With MACE-MPA-0 (machine-learned potential), we obtain for BeInAlTe2Se2 (C2) a conventional cell volume of 395.2 Å³ and a number of formula units Z of 2.
Calculations on Nb2O5 (I4/mmm) with r²SCAN yield a conventional cell volume of 263.5 Å³, a number of atoms in the cell of 14 and a volume per atom of 18.82 Å³.
With r²SCAN, we obtain for Y2(SO4)3 (R-3c) a conventional cell volume (hexagonal axes, 102 atoms) of 1745 Å³ and a volume per atom of 17.11 Å³.
Calculations on stannite Cu2HgSiTe4 (I-42m) with GGA-PBEsol yield a conventional cell volume (Z = 2) of 436.8 Å³.
Calculations on Li2NiIn (F-43m) with r²SCAN yield a conventional cell volume of 233.2 Å³ and a number of formula units Z of 4.
Calculations on CsGaTe2 (C2/c) with PET-OMat-S+D3(BJ) (machine-learned potential) yield a conventional cell volume of 635.1 Å³ and a number of atoms in the cell of 16.
Calculations on NbW5Mo2 (P4/mmm) with PET-OMat-S (machine-learned potential) yield a conventional cell volume (Z = 2) of 260.7 Å³.
Calculations on LuH2S2Cl (P21/m) with PET-MAD-S 1.6 (machine-learned potential) yield a conventional cell volume (12 atoms) of 219.0 Å³ and a volume per atom of 18.25 Å³.
With GGA-PBEsol, we obtain for Ca2YZn3 (P4/mmm) a conventional cell volume of 137.6 Å³ and a number of formula units Z of 1.
With r²SCAN, we obtain for CoCu2Sn2 (P-6m2) a conventional cell volume of 80.20 Å³, a number of formula units Z of 1 and a volume per atom of 16.04 Å³.
Calculations on Sc3Ni6Ge2 (Im-3m) with r²SCAN yield a conventional cell volume of 615.6 Å³, a number of formula units Z of 4 and a volume per atom of 13.99 Å³.
Calculations on Ca2AgIn (Fm-3m) with HSE yield a conventional cell volume (16 atoms) of 440.8 Å³.